With DFT (r2SCAN), we obtain for Sr2Au6ZnAl [C2/m] a Drude plasma energy ħΩ_p of 4.18 eV, a Fermi-surface rms average of vF of 6.50 ×10⁵ m/s, a product of resistivity and mean free path of 19.4 ×10⁻¹⁶ Ω m², a lowest plasma frequency ωp of 3.35 eV, a ħω_p (max) of 4.59 eV and a ρλ along the most favorable axis of 16.8 ×10⁻¹⁶ Ω m².
Calculations on NbBS [P-3m1] with r2SCAN+rVV10 yield a Drude plasma energy ħΩ_p of 2.79 eV, a Fermi-surface rms average of vF of 4.48 ×10⁵ m/s, a product of resistivity and mean free path of 34.0 ×10⁻¹⁶ Ω m², a lowest plasma frequency ωp of 0.67 eV, a ħω_p (max) of 3.39 eV and a ρλ along the most favorable axis of 23.1 ×10⁻¹⁶ Ω m².
With DFT (r2SCAN), we obtain for SrMgAu11 [C2/m] a Drude plasma energy ħΩ_p of 5.16 eV, a Fermi-surface rms average of vF of 9.17 ×10⁵ m/s, a product of resistivity and mean free path of 17.7 ×10⁻¹⁶ Ω m², a lowest plasma frequency ωp of 4.68 eV, a ħω_p (max) of 5.81 eV and a ρλ along the most favorable axis of 14.6 ×10⁻¹⁶ Ω m².
Calculations on HfZr2Sn2 [P4/mbm] with DFT (r2SCAN) yield a Drude plasma energy ħΩ_p of 3.09 eV, a Fermi-surface rms average of vF of 3.41 ×10⁵ m/s, a product of resistivity and mean free path of 18.1 ×10⁻¹⁶ Ω m², a lowest plasma frequency ωp of 2.74 eV, a ħω_p (max) of 3.69 eV and a ρλ along the most favorable axis of 12.5 ×10⁻¹⁶ Ω m².
With DFT (r2SCAN), we obtain for TiFe12 [I4/mmm] a Drude plasma energy ħΩ_p of 4.04 eV, a Fermi-surface rms average of vF of 3.86 ×10⁵ m/s, a product of resistivity and mean free path of 15.2 ×10⁻¹⁶ Ω m², a lowest plasma frequency ωp of 3.94 eV, a ħω_p (max) of 4.21 eV and a ρλ along the most favorable axis of 12.8 ×10⁻¹⁶ Ω m².
Calculations on La2Mg4FeCu [Amm2] with DFT (r2SCAN) yield a Drude plasma energy ħΩ_p of 2.71 eV, a Fermi-surface rms average of vF of 3.42 ×10⁵ m/s, a product of resistivity and mean free path of 25.2 ×10⁻¹⁶ Ω m², a lowest plasma frequency ωp of 2.11 eV, a ħω_p (max) of 3.36 eV and a ρλ along the most favorable axis of 18.3 ×10⁻¹⁶ Ω m².
With DFT (r2SCAN), we obtain for BaCa2Pt [Cmcm] a Drude plasma energy ħΩ_p of 2.28 eV, a Fermi-surface rms average of vF of 3.70 ×10⁵ m/s, a product of resistivity and mean free path of 37.4 ×10⁻¹⁶ Ω m², a lowest plasma frequency ωp of 2.04 eV, a ħω_p (max) of 2.50 eV and a ρλ along the most favorable axis of 30.5 ×10⁻¹⁶ Ω m².
With DFT (r2SCAN), we obtain for Ti2CuSb3 [P-4m2] a Drude plasma energy ħΩ_p of 3.50 eV, a Fermi-surface rms average of vF of 3.88 ×10⁵ m/s, a product of resistivity and mean free path of 17.4 ×10⁻¹⁶ Ω m², a lowest plasma frequency ωp of 1.75 eV, a ħω_p (max) of 4.10 eV and a ρλ along the most favorable axis of 13.2 ×10⁻¹⁶ Ω m².
Calculations on Zr3FeZn2 [P4/mmm] with DFT (r2SCAN) yield a Drude plasma energy ħΩ_p of 2.65 eV, a Fermi-surface rms average of vF of 2.78 ×10⁵ m/s, a product of resistivity and mean free path of 21.6 ×10⁻¹⁶ Ω m², a lowest plasma frequency ωp of 1.29 eV, a ħω_p (max) of 3.11 eV and a ρλ along the most favorable axis of 15.9 ×10⁻¹⁶ Ω m².
Calculations on Hf3Ir7Si4 [C2/m] with DFT (r2SCAN) yield a Drude plasma energy ħΩ_p of 2.86 eV, a Fermi-surface rms average of vF of 3.58 ×10⁵ m/s, a product of resistivity and mean free path of 23.5 ×10⁻¹⁶ Ω m², a lowest plasma frequency ωp of 2.43 eV, a ħω_p (max) of 3.30 eV and a ρλ along the most favorable axis of 18.3 ×10⁻¹⁶ Ω m².
Calculations on TaFeNi14 [P4/mmm] with DFT (r2SCAN) yield a Drude plasma energy ħΩ_p of 3.31 eV, a Fermi-surface rms average of vF of 2.01 ×10⁵ m/s, a product of resistivity and mean free path of 12.9 ×10⁻¹⁶ Ω m², a lowest plasma frequency ωp of 2.74 eV, a ħω_p (max) of 3.56 eV and a ρλ along the most favorable axis of 12.0 ×10⁻¹⁶ Ω m².
With DFT (r2SCAN), we obtain for Rh3CuAl4 [Pmmm] a Drude plasma energy ħΩ_p of 4.79 eV, a Fermi-surface rms average of vF of 5.52 ×10⁵ m/s, a product of resistivity and mean free path of 13.5 ×10⁻¹⁶ Ω m², a lowest plasma frequency ωp of 4.18 eV, a ħω_p (max) of 5.28 eV and a ρλ along the most favorable axis of 10.7 ×10⁻¹⁶ Ω m².
With DFT (r2SCAN), we obtain for Zr2TiNiPd3As4 [Pm] a Drude plasma energy ħΩ_p of 0.96 eV, a Fermi-surface rms average of vF of 2.45 ×10⁵ m/s, a product of resistivity and mean free path of 139 ×10⁻¹⁶ Ω m², a lowest plasma frequency ωp of 0.77 eV, a ħω_p (max) of 1.06 eV and a ρλ along the most favorable axis of 107 ×10⁻¹⁶ Ω m².
Calculations on Ba2Ag2Br [R-3m] with r2SCAN+rVV10 yield a Drude plasma energy ħΩ_p of 3.21 eV, a Fermi-surface rms average of vF of 4.36 ×10⁵ m/s, a product of resistivity and mean free path of 22.7 ×10⁻¹⁶ Ω m², a lowest plasma frequency ωp of 2.14 eV, a ħω_p (max) of 3.63 eV and a ρλ along the most favorable axis of 18.6 ×10⁻¹⁶ Ω m².
Calculations on Mg3RuIr2Sn3 [P-62m] with DFT (r2SCAN) yield a Drude plasma energy ħΩ_p of 4.26 eV, a Fermi-surface rms average of vF of 4.96 ×10⁵ m/s, a product of resistivity and mean free path of 15.2 ×10⁻¹⁶ Ω m², a lowest plasma frequency ωp of 3.47 eV, a ħω_p (max) of 4.61 eV and a ρλ along the most favorable axis of 13.8 ×10⁻¹⁶ Ω m².
Calculations on CaPdPtGa5 [Imm2] with DFT (r2SCAN) yield a Drude plasma energy ħΩ_p of 5.14 eV, a Fermi-surface rms average of vF of 8.58 ×10⁵ m/s, a product of resistivity and mean free path of 16.8 ×10⁻¹⁶ Ω m², a lowest plasma frequency ωp of 4.54 eV, a ħω_p (max) of 5.66 eV and a ρλ along the most favorable axis of 14.1 ×10⁻¹⁶ Ω m².